First-principles data

r2SCAN meta-GGA gives Fe₆Co₂C in I4/mmm a conventional cell volume (Z = 2) of 200.3 Å³ and a volume per atom of 11.13 Å³.
r2SCAN+rVV10 gives In2O3 in Pbcn a conventional cell volume of 245.0 Å³, a number of atoms in the cell of 20 and a volume per atom of 12.25 Å³.
PBE+D3(BJ) gives Al₄N₃P in P3m1 (remark: doubtful: the cell may not be fully relaxed) a conventional cell volume of 275.5 Å³ and a number of atoms in the cell of 16.
DFT (PBEsol) gives CsRb₂Bi in Fm3̄m a conventional cell volume of 719.2 Å³ and a number of formula units Z of 4.
DFT-LDA predicts that NiZn₃ in I4/mmm has a conventional cell volume (Z = 2) of 95.70 Å³.
SevenNet-0 (machine-learned potential) gives VMo₄ in R3̄m a conventional cell volume (hexagonal axes) of 230.9 Å³, a number of formula units Z of 3 and a volume per atom of 15.39 Å³.
DFT (PBEsol) gives TlNbC2 in P63mc a conventional cell volume of 129.2 Å³ and a number of atoms in the cell of 8.
PET-OMat-S (machine-learned potential) gives CoMoN₂ in P6₃mc a conventional cell volume (8 atoms) of 81.62 Å³.
r2SCAN meta-GGA gives Ta3Tl in P4/mmm a conventional cell volume (4 atoms) of 75.77 Å³.
DFT (PBEsol) predicts that Sr₂ZnSb₂ in Ibam has a conventional cell volume of 618.0 Å³ and a number of formula units Z of 4.
r2SCAN meta-GGA predicts that Hf₅SnSb₃ in P6₃/mcm has a conventional cell volume (Z = 2) of 386.6 Å³ and a volume per atom of 21.48 Å³.
r2SCAN meta-GGA predicts that HfNbPt₂Ge₂ in Pmn2₁ has a conventional cell volume (Z = 2) of 196.1 Å³.
r2SCAN meta-GGA gives TiGe₂ in P6/mmm a conventional cell volume of 49.06 Å³ and a number of atoms in the cell of 3.
r2SCAN+U gives CoFe₄AlO₈ in R3m a conventional cell volume (hexagonal axes, Z = 3) of 441.0 Å³ and a volume per atom of 10.50 Å³.
DFT (PBEsol) predicts that NiSb in F4̄3m has a conventional cell volume (Z = 4) of 181.2 Å³.
PET-OMAD-S+D3(BJ) (machine-learned potential) gives MgSiN2 in R3m a conventional cell volume (hexagonal axes, 12 atoms) of 127.8 Å³.